Within DFT-r2SCAN, AlTaO4 [P21/c] is found to have a formation energy of -3.14 eV/atom.
monoclinic intermetallic Co2Al9 [P21/c] was studied in DFT-r2SCAN, where its formation energy equals -0.28 eV/atom. In experiments on Co2Al9 (P21/c), the formation enthalpy is -330 kJ/mol.